Calculated properties

Compound & Space group & Method & Remark & Result \\
\hline
NbSn on amorphous Al2O3 & - & r²SCAN with HSE06 band edges & a learned potential made the glass; doubtful & p-SBH 3.94 eV \\
Au1 Pd8 Te2 & C2/m & DFT-r2SCAN & - & NN Pd–Te separation 2.59 Å; NN Pd–Au separation 2.77 Å \\